First-principles data

ordered W<sub>0.375</sub>Mo<sub>0.625</sub> in Im-3m, No. 229 by r2SCAN => tungsten 5d density of states at the Fermi energy per eV per tungsten atom 0.31, molybdenum 4d density of states at the Fermi energy per eV per molybdenum atom 0.46
barium iridate (BaIrO<sub>3</sub>) in P6<sub>3</sub>mc, No. 186 by r2SCAN => barium 5d density of states at the Fermi energy per eV per barium atom 0.054, iridium 5d density of states at the Fermi energy per eV per iridium atom 1.22, oxygen 2p density of states at the Fermi energy per eV per oxygen atom 0.37
Y<sub>4</sub>Bi<sub>3</sub>As in Cmmm, No. 65 by r2SCAN+rVV10 => yttrium 4d density of states at the Fermi energy per eV per yttrium atom 0.14, bismuth 6s density of states at the Fermi energy per eV per bismuth atom 0.00, bismuth 6p density of states at the Fermi energy per eV per bismuth atom 0.095, arsenic 4s density of states at the Fermi energy per eV per arsenic atom 0.001, arsenic 4p density of states at the Fermi energy per eV per arsenic atom 0.058
Ti<sub>5</sub>Co<sub>4</sub>Ag in P4/mmm, No. 123 by r2SCAN => titanium 3d density of states at the Fermi energy per eV per titanium atom 0.85, cobalt 3d density of states at the Fermi energy per eV per cobalt atom 0.20, silver 4d density of states at the Fermi energy per eV per silver atom 0.067